{"formula": "ordered Hg0.125Zn1.875GaO2N", "sg": "No. 1", "xc": "B3LYP", "calculated bandgap energy [eV]": 2.62}
{"formula": "Ag2AsPSe4", "sg": "P1", "xc": "r2SCAN+rVV10", "calculated bandgap energy [eV]": 1.64}